Calculated properties

1. CsHgScCl6 [P312]: r2SCAN+rVV10 unsigned quadrupole coupling constant (QCC) of Sc 2.21 MHz, highest pure quadrupole resonance frequency of scandium 0.473 MHz, electric field gradient (EFG) Vzz at chlorine nuclei -6.84 ×10²¹ V/m², asymmetry parameter of the electric field gradient at Cl 0.67, unsigned quadrupole coupling constant (QCC) of Cl 13.5 MHz, highest pure quadrupole resonance frequency of chlorine 7.25 MHz